Simulation summary

o-P2O5, self-trapped electron polaron by r2SCAN meta-GGA → hopping barrier 1.52 eV